Computed values

- Cu8Se5S (space group F-43m): DFT (r2SCAN) cell volume 1025 Å³, number of formula units Z 4
- pyrochlore Ir2La2O7: r2SCANh cell volume 1148 Å³, number of atoms in the cell 88
- Nb2LiKO6 (space group R3): DFT (LDA) unit cell volume (hexagonal axes) 422.0 Å³, number of formula units Z 3, volume per atom 14.07 Å³
- Mg5CdO6 (space group Cm): MACE-MPA-0 (machine-learned potential) unit cell volume 310.6 Å³, number of atoms in the cell 24, volume per atom 12.94 Å³